| Formula | Space group | Method | Result |
|---|---|---|---|
| BaW2O6 | C2/m | r²SCAN+U | EFG V_zz (Ba) -7.47 ×10²¹ V/m²; asymmetry parameter of the electric field gradient at Ba 0.41; unsigned quadrupole coupling constant (QCC) of Ba 42.6 MHz; highest-frequency Ba NQR line 21.9 MHz; EFG V_zz (W) 15.6 ×10²¹ V/m²; asymmetry parameter of the electric field gradient at W 0.69 |
| Nd2Cu2O5 | No. 55 | r²SCAN+U | EFG V_zz (Cu) -8.11 ×10²¹ V/m²; asymmetry parameter of the electric field gradient at Cu 0.14; unsigned quadrupole coupling constant (QCC) of Cu 43.1 MHz; highest-frequency Cu NQR line 21.6 MHz |
| Sc4C2BiAs | No. 187 | r2SCAN | EFG V_zz (C) 0.37 ×10²¹ V/m²; asymmetry parameter of the electric field gradient at C 0.00; EFG V_zz (Bi) -82.9 ×10²¹ V/m²; asymmetry parameter of the electric field gradient at Bi 0.00; unsigned quadrupole coupling constant (QCC) of Bi 846 MHz; highest-frequency Bi NQR line 141 MHz |
| Ca2RhIrZn | No. 44 | r2SCAN | EFG V_zz (Zn) 9.37 ×10²¹ V/m²; asymmetry parameter of the electric field gradient at Zn 0.67; unsigned quadrupole coupling constant (QCC) of Zn 27.6 MHz; highest-frequency Zn NQR line 7.73 MHz |
| K2ThI2Br4 | I4/mmm | r²SCAN+rVV10 | EFG V_zz (K) 0.39 ×10²¹ V/m²; asymmetry parameter of the electric field gradient at K 0.00; unsigned quadrupole coupling constant (QCC) of K 0.570 MHz; highest-frequency K NQR line 0.285 MHz; EFG V_zz (Th) 19.8 ×10²¹ V/m²; asymmetry parameter of the electric field gradient at Th 0.00 |
| Ti2CrRu | No. 123 | r2SCAN | EFG V_zz (Ti) -0.30 ×10²¹ V/m²; asymmetry parameter of the electric field gradient at Ti 0.00; unsigned quadrupole coupling constant (QCC) of Ti 1.82 MHz; highest-frequency Ti NQR line 0.389 MHz; EFG V_zz (Cr) 1.59 ×10²¹ V/m²; asymmetry parameter of the electric field gradient at Cr 0.00 |
| Mg2PdAl3 | R-3m | r2SCAN | EFG V_zz (Mg) -0.49 ×10²¹ V/m²; asymmetry parameter of the electric field gradient at Mg 0.00; unsigned quadrupole coupling constant (QCC) of Mg 2.35 MHz; highest-frequency Mg NQR line 0.706 MHz; EFG V_zz (Al) -1.23 ×10²¹ V/m²; asymmetry parameter of the electric field gradient at Al 0.86 |
| Ca2CoZrO6 | No. 14 | r²SCAN+U | EFG V_zz (Ca) -2.17 ×10²¹ V/m²; asymmetry parameter of the electric field gradient at Ca 0.37; unsigned quadrupole coupling constant (QCC) of Ca 2.14 MHz; highest-frequency Ca NQR line 0.451 MHz; EFG V_zz (Co) 14.2 ×10²¹ V/m²; asymmetry parameter of the electric field gradient at Co 0.07 |
| SrRhIrSn2 | P4/nmm | r2SCAN | EFG V_zz (Sr) 1.14 ×10²¹ V/m²; asymmetry parameter of the electric field gradient at Sr 0.00; unsigned quadrupole coupling constant (QCC) of Sr 8.40 MHz; highest-frequency Sr NQR line 1.40 MHz; EFG V_zz (Rh) -3.31 ×10²¹ V/m²; asymmetry parameter of the electric field gradient at Rh 0.00 |
| W2RhB2 | No. 127 | r2SCAN | EFG V_zz (W) 16.9 ×10²¹ V/m²; asymmetry parameter of the electric field gradient at W 0.26; EFG V_zz (Rh) -2.89 ×10²¹ V/m²; asymmetry parameter of the electric field gradient at Rh 0.00; EFG V_zz (B) 0.06 ×10²¹ V/m²; asymmetry parameter of the electric field gradient at B 0.96 |
| Li2PaUO6 | No. 148 | r2SCAN | EFG V_zz (Li) 0.26 ×10²¹ V/m²; asymmetry parameter of the electric field gradient at Li 0.00; unsigned quadrupole coupling constant (QCC) of Li 0.256 MHz; highest-frequency Li NQR line 0.128 MHz; EFG V_zz (O) 0.96 ×10²¹ V/m²; asymmetry parameter of the electric field gradient at O 0.62 |
| BaAuGa11 | No. 12 | r2SCAN | EFG V_zz (Ba) 4.98 ×10²¹ V/m²; asymmetry parameter of the electric field gradient at Ba 0.87; unsigned quadrupole coupling constant (QCC) of Ba 28.4 MHz; highest-frequency Ba NQR line 15.9 MHz |
| MgRuGa | No. 47 | r2SCAN | EFG V_zz (Mg) 3.36 ×10²¹ V/m²; asymmetry parameter of the electric field gradient at Mg 0.96; unsigned quadrupole coupling constant (QCC) of Mg 16.2 MHz; highest-frequency Mg NQR line 4.31 MHz; EFG V_zz (Ru) 10.3 ×10²¹ V/m²; asymmetry parameter of the electric field gradient at Ru 0.80 |
| Na2PdS8O26 | No. 14 | r2SCAN | EFG V_zz (Na) 0.51 ×10²¹ V/m²; asymmetry parameter of the electric field gradient at Na 0.31; unsigned quadrupole coupling constant (QCC) of Na 1.28 MHz; highest-frequency Na NQR line 0.652 MHz |
| Sr2(OH)2ICl | No. 156 | r2SCAN | EFG V_zz (I) 15.0 ×10²¹ V/m²; asymmetry parameter of the electric field gradient at I 0.00; unsigned quadrupole coupling constant (QCC) of I 249 MHz; highest-frequency I NQR line 74.7 MHz; EFG V_zz (Cl) 1.00 ×10²¹ V/m²; asymmetry parameter of the electric field gradient at Cl 0.00 |
| TlNi2S2 | No. 139 | r2SCAN | EFG V_zz (S) -2.34 ×10²¹ V/m²; asymmetry parameter of the electric field gradient at S 0.00; unsigned quadrupole coupling constant (QCC) of S 3.93 MHz; highest-frequency S NQR line 1.96 MHz |
| YPd5Au2 | No. 55 | r2SCAN | EFG V_zz (Y) 2.44 ×10²¹ V/m²; asymmetry parameter of the electric field gradient at Y 0.10 |
| TlV(SO4)2 | No. 148 | r²SCAN+U | EFG V_zz (S) -2.78 ×10²¹ V/m²; asymmetry parameter of the electric field gradient at S 0.00; unsigned quadrupole coupling constant (QCC) of S 4.66 MHz; highest-frequency S NQR line 2.33 MHz |
| BaRh2Zn | No. 59 | r2SCAN | EFG V_zz (Ba) -15.1 ×10²¹ V/m²; asymmetry parameter of the electric field gradient at Ba 0.31; unsigned quadrupole coupling constant (QCC) of Ba 86.3 MHz; highest-frequency Ba NQR line 43.8 MHz; EFG V_zz (Rh) 1.69 ×10²¹ V/m²; asymmetry parameter of the electric field gradient at Rh 0.35 |
| ThCd2Sn | No. 123 | r2SCAN | EFG V_zz (Th) 8.60 ×10²¹ V/m²; asymmetry parameter of the electric field gradient at Th 0.00; unsigned quadrupole coupling constant (QCC) of Th 647 MHz; highest-frequency Th NQR line 194 MHz; EFG V_zz (Cd) 6.70 ×10²¹ V/m²; asymmetry parameter of the electric field gradient at Cd 0.49 |
| CaTi2Bi2O | No. 123 | r2SCAN | EFG V_zz (Ca) 0.21 ×10²¹ V/m²; asymmetry parameter of the electric field gradient at Ca 0.69; unsigned quadrupole coupling constant (QCC) of Ca 0.210 MHz; highest-frequency Ca NQR line 0.043 MHz; EFG V_zz (Ti) 7.98 ×10²¹ V/m²; asymmetry parameter of the electric field gradient at Ti 0.39 |
| LaMn2C2 | No. 139 | r2SCAN | EFG V_zz (La) -17.9 ×10²¹ V/m²; asymmetry parameter of the electric field gradient at La 0.00; unsigned quadrupole coupling constant (QCC) of La 89.0 MHz; highest-frequency La NQR line 19.1 MHz; EFG V_zz (Mn) 5.00 ×10²¹ V/m²; asymmetry parameter of the electric field gradient at Mn 0.00 |
| TiRuPdAl | No. 99 | r2SCAN | EFG V_zz (Al) -1.07 ×10²¹ V/m²; asymmetry parameter of the electric field gradient at Al 0.00; unsigned quadrupole coupling constant (QCC) of Al 3.80 MHz; highest-frequency Al NQR line 1.14 MHz |
| nickelpicromerite (K2Ni(SO4)2·6H2O) | - | r²SCAN+U | EFG V_zz (K) 0.64 ×10²¹ V/m²; asymmetry parameter of the electric field gradient at K 0.72; unsigned quadrupole coupling constant (QCC) of K 0.929 MHz; highest-frequency K NQR line 0.503 MHz; EFG V_zz (Ni) -3.40 ×10²¹ V/m²; asymmetry parameter of the electric field gradient at Ni 0.24 |
| C30H26F8S2 | No. 2 | r²SCAN+rVV10 | EFG V_zz (S) 19.1 ×10²¹ V/m²; asymmetry parameter of the electric field gradient at S 0.99; unsigned quadrupole coupling constant (QCC) of S 32.1 MHz; highest-frequency S NQR line 18.5 MHz |
| ScGa5 | Cmmm | r2SCAN | EFG V_zz (Sc) 0.71 ×10²¹ V/m²; asymmetry parameter of the electric field gradient at Sc 0.13; unsigned quadrupole coupling constant (QCC) of Sc 3.77 MHz; highest-frequency Sc NQR line 0.807 MHz |
| TiIr5 | No. 65 | r2SCAN | EFG V_zz (Ti) 1.17 ×10²¹ V/m²; asymmetry parameter of the electric field gradient at Ti 0.33; unsigned quadrupole coupling constant (QCC) of Ti 6.96 MHz; highest-frequency Ti NQR line 1.47 MHz |
| CaTiTaIr2 | I-4m2 | r2SCAN | EFG V_zz (Ca) 1.83 ×10²¹ V/m²; asymmetry parameter of the electric field gradient at Ca 0.00; unsigned quadrupole coupling constant (QCC) of Ca 1.81 MHz; highest-frequency Ca NQR line 0.388 MHz; EFG V_zz (Ti) 4.60 ×10²¹ V/m²; asymmetry parameter of the electric field gradient at Ti 0.00 |
| Ca2Cu3AuSn4 | P-4m2 | r2SCAN | EFG V_zz (Ca) 0.77 ×10²¹ V/m²; asymmetry parameter of the electric field gradient at Ca 0.10; unsigned quadrupole coupling constant (QCC) of Ca 0.755 MHz; highest-frequency Ca NQR line 0.162 MHz |
| Y12Al7As | I4/mcm | r2SCAN | EFG V_zz (As) 3.38 ×10²¹ V/m²; asymmetry parameter of the electric field gradient at As 0.00; unsigned quadrupole coupling constant (QCC) of As 25.4 MHz; highest-frequency As NQR line 12.7 MHz |
| ZrCu8In3 | R3m | r2SCAN | EFG V_zz (Zr) -3.16 ×10²¹ V/m²; asymmetry parameter of the electric field gradient at Zr 0.00; unsigned quadrupole coupling constant (QCC) of Zr 13.4 MHz; highest-frequency Zr NQR line 4.03 MHz |
| Sr2Pd3SnAs4 | No. 115 | r2SCAN | EFG V_zz (Sr) 0.82 ×10²¹ V/m²; asymmetry parameter of the electric field gradient at Sr 0.91; unsigned quadrupole coupling constant (QCC) of Sr 6.06 MHz; highest-frequency Sr NQR line 0.939 MHz; EFG V_zz (Sn) -11.8 ×10²¹ V/m²; asymmetry parameter of the electric field gradient at Sn 0.00 |